Computed values

crystal; space group; functional; result; observed
VTe2; P-6m2; r2SCAN with spin–orbit coupling; "magneto-crystalline anisotropy energy density K_MCA -2.27 MJ/m³; MAE -1.1 meV per magnetic atom"; -
Cr4VTe8; P-3m1; r2SCAN with spin–orbit coupling; "magneto-crystalline anisotropy energy density K_MCA 0.76 MJ/m³; MAE 0.31 meV per magnetic atom; magnetocrystalline anisotropy field μ₀H_A 4.0 T; dimensionless magnetic hardness (κ) 2.04; theoretical maximum energy product 45 kJ/m³; magnetic polarization J (spin only) 0.48 T"; -
FeCoSi (iron cobalt silicide); P63/mmc, No. 194; r2SCAN with spin–orbit coupling; "magneto-crystalline anisotropy energy density K_MCA -1.18 MJ/m³; MAE -0.12 meV per magnetic atom; magnetic polarization J (spin only) 1.14 T"; -
MnGa4Al; I4/mcm; r2SCAN with spin–orbit coupling; "magneto-crystalline anisotropy energy density K_MCA -0.21 MJ/m³; MAE -0.13 meV per magnetic atom"; -
alpha-MnS; Fm-3m, No. 225; r2SCAN with spin–orbit coupling; magneto-crystalline anisotropy energy density K_MCA -0.77 MJ/m³; -
Y6CrBi2 intermetallic; P-62m, No. 189; r2SCAN with spin–orbit coupling; "magneto-crystalline anisotropy energy density K_MCA -0.029 MJ/m³; MAE -0.048 meV per magnetic atom"; -
FeGa(BO3)2; R-3; r2SCAN with spin–orbit coupling; "magneto-crystalline anisotropy energy density K_MCA 0.083 MJ/m³; MAE 0.046 meV per magnetic atom"; -
MnTi4N5 (manganese titanium nitride); I4/m, No. 87; r2SCAN with spin–orbit coupling; "magneto-crystalline anisotropy energy density K_MCA 0.12 MJ/m³; MAE 0.071 meV per magnetic atom"; -
CoPd3 intermetallic; Imm2, No. 44; r2SCAN with spin–orbit coupling; "magneto-crystalline anisotropy energy density K_MCA 0.54 MJ/m³; MAE 0.19 meV per magnetic atom; dimensionless magnetic hardness (κ) 1.31; theoretical maximum energy product 79 kJ/m³; magnetic polarization J (spin only) 0.63 T"; "Co0.25Pd0.75 (alloy, Fm-3m): magnetic anisotropy constant = 0.07 MJ/m³ (perpendicular film anisotropy Ku = MsHk/2, 50 nm sputtered film on MgO seed, nominal composition, approximate); CoPd3 (phase not stated): saturation moment per atom = 0.84 μB"
Rh2VSi; Cmcm; r2SCAN with spin–orbit coupling; "magneto-crystalline anisotropy energy density K_MCA 0.33 MJ/m³; MAE 0.11 meV per magnetic atom"; -